DFT results

| Compound | Space group | Functional | Result |
|---|---|---|---|
| LuAg2Si2 | I4/mmm | r2SCAN meta-GGA | conventional cell volume 178.8 Å³; number of atoms in the cell 10 |
| monoclinic HfSn3O8 | P2 | PET-OMAD-S (machine-learned potential) | volume of the conventional unit cell 143.6 Å³; number of atoms in the cell 12 |
| rhombohedral HfNb3S6 | R-3 | MACE-MPA-0 (machine-learned potential) | unit cell volume (hexagonal axes, Z = 6) 1291 Å³ |
| KGaTe2 | I-42d | r2SCAN+rVV10 | conventional cell volume (16 atoms) 563.4 Å³ |
| TaNb3Co12 | Im-3m | r2SCAN meta-GGA | volume of the unit cell 373.5 Å³; number of formula units Z 2; volume per atom 11.67 Å³ |
| HgO2 | C2/m | rev-vdW-DF2 | unit cell volume 94.68 Å³; number of formula units Z 2 |
| orthorhombic molybdenum phosphide | Pnma | GGA-PBEsol | unit-cell volume 113.4 Å³; number of formula units Z 4 |
| monoclinic GeSi3 | Cm | GGA-PBEsol | unit cell volume 343.1 Å³; number of formula units Z 4 |